Q: What does r2SCAN+rVV10 give for TaW4S (space group P4/nmm, no. 129)?
A: The E_form is -0.2 eV atom⁻¹.

Task: estimate the revPBE result for PbCdSe2 (space group R-3m).
Answer: E_form -0.6 eV atom⁻¹

Q: What does r2SCAN+U give for CoMnF4 (space group P2/m, no. 10)?
A: The E_form is -2.6 eV atom⁻¹.

Q: What does r²SCAN give for Mo4Ni3Al5B4 (space group Pmmm, no. 47)?
A: The E_form is -0.5 eV atom⁻¹.

Q: What does PBE give for TaNbNi2Si2 (space group Pmn2_1, no. 31)?
A: The E_form is -0.7 eV atom⁻¹.

Q: What does r2SCAN+U give for NiHfCl6 (space group R-3, no. 148)?
A: The E_form is -1.6 eV atom⁻¹.

Q: What does r²SCAN give for Li3BAs2Se8 (space group I-4, no. 82)?
A: The E_form is -0.4 eV atom⁻¹.

Q: What does r²SCAN give for Tl2Ba2O3 (space group I2_13, no. 199)?
A: The E_form is -1.9 eV atom⁻¹.

Q: What does r²SCAN give for K3FeO5 (space group I4/mcm, no. 140)?
A: The E_form is -1.4 eV atom⁻¹.

Task: estimate the r²SCAN result for KSnF3 (space group R3c, no. 161).
Answer: E_form -2.7 eV atom⁻¹

Q: What does r2SCAN+rVV10 give for Cs2Pd3Te4 (space group Fmmm, no. 69)?
A: The E_form is -0.8 eV atom⁻¹.

Task: estimate the r2SCAN+rVV10 result for CsNaAg2Te2 (space group P-6m2, no. 187).
Answer: E_form -0.7 eV atom⁻¹

Q: What does r2SCANh give for CsKMnFe4O9 (space group Cmcm, no. 63)?
A: The E_form is -1.9 eV atom⁻¹.

Q: What does r²SCAN give for MgRh2Si2 (space group I4/mmm, no. 139)?
A: The E_form is -0.7 eV atom⁻¹.

Task: estimate the PBE result for SiBCP (space group P3m1, no. 156).
Answer: E_form -0.3 eV atom⁻¹

Q: What does r2SCAN+rVV10 give for Zn2MoO4F2 (space group C2, no. 5)?
A: The E_form is -2.2 eV atom⁻¹.